{"formula": "potassium manganese zinc telluride K4MnZnTe4", "sg": "I222", "xc": "DFT (PBE)", "cell volume (Z = 2) [Å³]": 740.4, "volume per atom [Å³]": 37.02}
{"formula": "SrIr2In2", "sg": "I4/mmm", "xc": "r2SCAN meta-GGA", "cell volume [Å³]": 224.7, "number of formula units Z": 2}
{"formula": "Sr-Ag-Al compound SrAgAl", "sg": "P-62m", "xc": "DFT (PBEsol)", "cell volume [Å³]": 215.3, "number of formula units Z": 3}
{"formula": "hafnium zirconium iridium nitride Hf2ZrIrN", "sg": "Cmcm", "xc": "r2SCAN meta-GGA", "cell volume (20 atoms) [Å³]": 330.4, "volume per atom [Å³]": 16.52}